{"compound": "Ba1 Cr2 In1 O8", "space_group": "P-3", "method": "r²SCAN+U", "magnitude of e²qQ/h at the In site [MHz]": 103, "highest In NQR frequency [MHz]": 17.0, "zz component of the Cr electric-field-gradient tensor in its principal axis system [×10²¹ V/m²]": 5.11, "asymmetry parameter of the electric field gradient at Cr": 0.26, "magnitude of e²qQ/h at the Cr site [MHz]": 18.5, "highest Cr NQR frequency [MHz]": 9.37}
{"compound": "tetragonal PbWO4", "system": "initial structure: C2/c", "method": "PBEsol", "enthalpy of formation [eV/atom]": -1.95, "measured": "formation enthalpy -1121.3 kJ/mol (tetragonal, 298 K)"}